Simulation summary

We ran DFT-PBE on Fe2Au3 (space group I4/mmm) and found that its cell volume is 157.7 Å³ and its number of formula units Z is 2.
When ordered CdS0.75Te0.25 (space group P3m1) is calculated with DFT-r2SCAN, the cell volume (8 atoms) is 221.1 Å³.
When wurtzite aluminum nitride is calculated with DFT-PBEsol, the cell volume (Z = 2) is 41.84 Å³.
We ran MACE-MPA-0+D3(BJ) (machine-learned potential) on SnPtS2Se2 (space group Pm) and found that its cell volume (6 atoms) is 131.1 Å³.
We ran PET-OMat-S (machine-learned potential) on Au4Si (space group I-42m) and found that its cell volume is 184.8 Å³ and its number of formula units Z is 2.
We ran DFT-r2SCAN on BaCaZn2Ge2 (space group P-3m1) and found that its cell volume is 146.2 Å³, its number of atoms in the cell is 6 and its volume per atom is 24.37 Å³.
When layered LiCrO2 (space group R-3m) is calculated with DFT-PBEsol (remark: not the ground state), the cell volume (hexagonal axes, 12 atoms) is 104.2 Å³.
We ran PET-OMat-S (machine-learned potential) on GaBP2 (space group P-3m1) (remark: doubtful: it relaxed to a cell whose proportions differ from the given one's by over 8%) and found that its cell volume (8 atoms) is 121.3 Å³ and its volume per atom is 15.17 Å³.